We ran r²SCAN on Sr2Rh3Ga5 (Ibam) and found that its mean net atomic charge of Sr from Bader analysis is 1.36 e, its mean net atomic charge of Rh from Bader analysis is -0.96 e and its mean net atomic charge of Ga from Bader analysis is 0.03 e. We ran r²SCAN on As2OSrTi2 (P4/mmm) and found that its mean net atomic charge of Sr from Bader analysis is 1.49 e, its mean net atomic charge of Ti from Bader analysis is 1.54 e, its mean net atomic charge of As from Bader analysis is -1.59 e and its mean net atomic charge of O from Bader analysis is -1.39 e.